First-principles data

We ran LDA on ordered Li3As0.5P0.5 (P-3m1) (superlattice with a 2 + 2 repeat) and found that its computed band gap is 0.60 eV.
When CsCu2Sc3Te6 (C2/m) is calculated with r2SCAN + SOC (remark: The undoped crystal's own electrons and holes change the coefficient by 10 μV/K or more up to 10¹⁹ per cm³ at 300 K, up to 10¹⁹ at 600 K and up to 10²⁰ at 900 K, and the second set's often at heavier doping and lower temperature too. Those values hang on the gap, and on giving electrons and holes the same relaxation time. r2SCAN usually makes a gap too narrow. HSE06 gives these bands a gap of 0.47 eV), the n_i at 300 K is 2.5e+18 cm⁻³, the n_i at 600 K is 1.7e+19 cm⁻³ and the n_i at 900 K is 4.7e+19 cm⁻³.
We ran r2SCAN+rVV10 on ordered CuSe0.5S1.5 (P21) and found that its smallest principal value of ħω_p is 4.11 eV, its ratio of the second-largest to the largest principal plasma energy is 0.99, its integrated solar absorptance A_sol of an optically flat surface is 55 %, its daylight transmittance at a film thickness of 10 nm is 73 %, its negative of the ratio of the real to the imaginary part of the permittivity at 633 nm is 0.00 and its optical reflectivity at a wavelength of 633 nm is 8 %.
We ran r²SCAN on NPSr2Zn (P21/m) and found that its bulk modulus B is 60 GPa.